Ga2 Mg1 Pd2 Sc1 (space group P-3m1, no. 164)
functional: r²SCAN
worst-axis ρ0λ: 10.2 ×10⁻¹⁶ Ω m²

ordered W₀.₇₅Mo₀.₂₅ (space group Cmmm, no. 65)
functional: r²SCAN
worst-axis ρ0λ: 9.52 ×10⁻¹⁶ Ω m²

In1 La4 Pt2 (space group Pbam, no. 55)
functional: r²SCAN
worst-axis ρ0λ: 39.1 ×10⁻¹⁶ Ω m²
charge-current spin polarization Pj: 3 %

Co1 Ni1 Y1 (space group P-6m2, no. 187)
functional: r²SCAN
worst-axis ρ0λ: 51.4 ×10⁻¹⁶ Ω m²

Y2MgCBi (space group P4/mmm)
functional: r²SCAN
worst-axis ρ0λ: 23.7 ×10⁻¹⁶ Ω m²

PdAu2Zn3 (space group P4/mmm)
functional: r²SCAN
worst-axis ρ0λ: 10.6 ×10⁻¹⁶ Ω m²

Nd3Cu4Sn4 (space group Immm)
functional: r²SCAN
worst-axis ρ0λ: 51.5 ×10⁻¹⁶ Ω m²

Ba2Pt6GaB (space group R-3m)
functional: r²SCAN
worst-axis ρ0λ: 53.6 ×10⁻¹⁶ Ω m²

In2 Mg1 Sr3 (space group Cmmm, no. 65)
functional: r²SCAN
worst-axis ρ0λ: 17.1 ×10⁻¹⁶ Ω m²

Ir2 Ni1 Pt2 Rh4 (space group C2/m, no. 12)
functional: r²SCAN
worst-axis ρ0λ: 13.0 ×10⁻¹⁶ Ω m²

C4 Nb2 Sc1 Ta1 (space group P2/m, no. 10)
functional: r²SCAN
worst-axis ρ0λ: 13.4 ×10⁻¹⁶ Ω m²

Al1 Sc3 (space group P6₃/mmc, no. 194)
functional: r²SCAN
worst-axis ρ0λ: 24.9 ×10⁻¹⁶ Ω m²
charge-current spin polarization Pj: 12 %